{"formula": "Ag2CuPd3", "sg": "P-3m1, No. 164", "xc": "DFT-r2SCAN", "nearest neighbours (Pd–Cu) [Å]": 2.60, "nearest neighbours (Ag–Ag) [Å]": 2.79, "nearest neighbours (Pd–Pd) [Å]": 2.79}
{"formula": "Ba3Zn2As4", "sg": "C2/m", "xc": "r²SCAN+rVV10", "nearest neighbours (As–As) [Å]": 2.47, "nearest neighbours (Zn–As) [Å]": 2.56, "nearest neighbours (Ba–As) [Å]": 3.20}
{"formula": "CaF6Ir", "sg": "R-3, No. 148", "xc": "DFT-r2SCAN", "nearest neighbours (Ir–F) [Å]": 1.94, "nearest neighbours (Ca–F) [Å]": 2.26}
{"formula": "Sc2Au8Al", "sg": "Immm", "xc": "DFT-r2SCAN", "nearest neighbours (Au–Al) [Å]": 2.50, "nearest neighbours (Au–Au) [Å]": 2.82, "nearest neighbours (Sc–Au) [Å]": 2.86}
{"formula": "Si11Yb8", "sg": "Imm2, No. 44", "xc": "DFT-r2SCAN", "nearest neighbours (Si–Si) [Å]": 2.34, "nearest neighbours (Yb–Si) [Å]": 2.90}
{"formula": "MgTe2Y", "sg": "Amm2, No. 38", "xc": "r²SCAN+rVV10", "nearest neighbours (Mg–Te) [Å]": 2.80, "nearest neighbours (Y–Te) [Å]": 3.12}
{"formula": "Ba2Cl6Cu", "sg": "P21/c, No. 14", "xc": "r²SCAN+rVV10", "nearest neighbours (Cu–Cl) [Å]": 2.29, "nearest neighbours (Ba–Cl) [Å]": 3.10}
{"formula": "Np3O12Rb2Y", "sg": "P-1, No. 2", "xc": "r²SCAN+U", "nearest neighbours (Np–O) [Å]": 1.92, "nearest neighbours (Y–O) [Å]": 2.24, "nearest neighbours (Rb–O) [Å]": 3.06}